First-principles data

SrO-terminated SrTiO3(001) with a Sn(100) overlayer by r²SCAN+rVV10 (remark: this method failed a lab check: a work of adhesion's change between two substrates) => ideal work of separation (W_sep) 0.600 J/m^2, work of adhesion Wad (at most 2γ_metal) 0.605 J/m^2, wetting angle 89.0 degrees
Mo2GaC(0001)/Si(111) junction, fit 3 by r²SCAN+rVV10 (remark: this method failed a lab check: work of separation) => separation work 3.79 J/m^2
c-BN(110)/CaGa2As2(10-14) junction by r²SCAN+rVV10 => separation work 0.475 J/m^2, closest atomic contact across the interface 2.44 Å, interface dipole potential 0.426 eV
TiN(100)/Bi2Te2S(0001) junction by r²SCAN+rVV10 (remark: this method failed a lab check: work of separation) => separation work 0.564 J/m^2
K3P(0001)/GdScO3(110) junction by r²SCAN+rVV10 => separation work 1.03 J/m^2, closest atomic contact across the interface 2.60 Å, interface dipole potential 0.405 eV
B4C(010)/CdZnTe2(100) [zincblende (110)] junction by r²SCAN+rVV10 => separation work 1.66 J/m^2, closest atomic contact across the interface 2.22 Å, interface dipole potential -0.338 eV
Zr2Si(001)/Nb(100) junction by r²SCAN+rVV10 => separation work 4.79 J/m^2, closest atomic contact across the interface 2.64 Å, work function of the film minus that of the substrate 1.18 eV
Pd13Te3(110)/ZrGe(010) junction by r²SCAN+rVV10 => separation work 3.43 J/m^2, closest atomic contact across the interface 2.39 Å, work function of the film minus that of the substrate 1.43 eV
Mg(0001)/SrRuO3(100) junction by r²SCAN+rVV10 => separation work 2.55 J/m^2, closest atomic contact across the interface 1.93 Å, work function of the film minus that of the substrate -1.07 eV
NbRh3(100)/TlBiS2(10-14) junction by r²SCAN+rVV10 (remark: this method failed a lab check: work of separation) => separation work 2.82 J/m^2
Cu(100)/Ti5Se4(110) junction by r²SCAN+rVV10 => separation work 1.53 J/m^2, closest atomic contact across the interface 2.51 Å, work function of the film minus that of the substrate 1.10 eV
PdCu3(100)/CaO(100) junction by r²SCAN+rVV10 (remark: this method failed a lab check: work of separation) => separation work 1.02 J/m^2
Ta2O5(100) with a Cu3Au(111) overlayer by r²SCAN+rVV10 (remark: this method failed a lab check: a work of adhesion's change between two substrates) => ideal work of separation (W_sep) 0.670 J/m^2, work of adhesion Wad (at most 2γ_metal) 0.673 J/m^2, wetting angle 126 degrees
Ag(111)/K2Se3(110) junction by r²SCAN+rVV10 (remark: this method failed a lab check: work of separation) => separation work 0.56 J/m^2
Pm-3m SrHg(100) on I41/amd Mo2N(001) by r²SCAN+rVV10 => separation work 2.03 J/m^2, closest atomic contact across the interface 2.66 Å, work function of the film minus that of the substrate 0.03 eV
AgCuS(001)/RbNdSe2(0001) junction by r²SCAN+rVV10 => separation work 0.39 J/m^2, closest atomic contact across the interface 3.26 Å, interface dipole potential 2.84 eV
R-3m PtCoO2(01-12) on P63/m Nb3S4(10-10) by r²SCAN+rVV10 => separation work 1.58 J/m^2, closest atomic contact across the interface 2.07 Å, work function of the film minus that of the substrate 1.62 eV
FeB(001)/NaNO3(11-20) junction by r²SCAN+rVV10 (remark: this method failed a lab check: work of separation) => separation work 1.36 J/m^2
CuGaSe2(110)/InGaSb2(100) [zincblende (110)] junction by r²SCAN+rVV10 => separation work 0.46 J/m^2, closest atomic contact across the interface 2.56 Å, interface dipole potential 0.25 eV
MgF2(110)/Bi2O2Se(101) junction by r²SCAN+rVV10 => separation work 0.42 J/m^2, closest atomic contact across the interface 1.99 Å, interface dipole potential 1.08 eV
PtSi(011)/CdP2(100) junction by r²SCAN+rVV10 (remark: this method failed a lab check: work of separation) => separation work 1.36 J/m^2
Ti2Se(100)/LiCl(100) junction by r²SCAN+rVV10 (remark: this method failed a lab check: work of separation) => separation work 0.634 J/m^2
P42/mnm CrO2(110) on Fm-3m TiC(100) by r²SCAN+rVV10 => separation work 3.19 J/m^2, closest atomic contact across the interface 1.39 Å, work function of the film minus that of the substrate 1.47 eV
δ-NbN(100)/BaS(100) junction, fit 2 by r²SCAN+rVV10 (remark: this method failed a lab check: work of separation) => separation work 0.714 J/m^2